{"formula": "MnMoYSi2", "sg": "I-4m2, tetragonal", "xc": "r²SCAN", "single-crystal elastic constant C11 [GPa]": 146, "single-crystal elastic constant C12 [GPa]": 145, "single-crystal elastic constant C13 [GPa]": 81.4, "single-crystal elastic constant C33 [GPa]": 246, "single-crystal elastic constant C44 [GPa]": 86.4, "single-crystal elastic constant C66 [GPa]": 105}
{"formula": "TiNi2Al5", "sg": "I4/mmm", "xc": "r²SCAN", "calculated electronic band gap [eV]": 0.00}
{"formula": "Cu4SrSi2", "sg": "I4/mcm, tetragonal", "xc": "r²SCAN", "bulk resistivity times mean free path along the axis where the product is largest [×10⁻¹⁶ Ω m²]": 17.2}
{"formula": "amorphous Ge36Se42S22", "xc": "r²SCAN+rVV10", "remark": "a learned potential made the glass", "mass density (ρ) [g/cc]": 3.79}